nabimusaite (KCa12Si4O18(SO4)2F) | r²SCAN | energy above hull: 0.0 meV/atom | cohesive energy: 5.80 eV/atom | density: 3.08 g/cm³; vs observed: density 2.92 g/cm³ (nabimusaite, trigonal, directly measured)